We ran SevenNet-l3i5 (machine-learned potential) on wurtzite BP [P63mc] and found that its ΔE relative to the ZB phase is 4.12 meV per atom.